Within r2SCAN+U, BiMnO(PO₄) in P2₁/c (at 300 kelvin) is found to have a Λ_median of heat-carrying phonons of 23 nm, a median group velocity vg of the heat carriers of 2.3 km s⁻¹ and a κ-weighted median phonon relaxation time of 8.9 ps.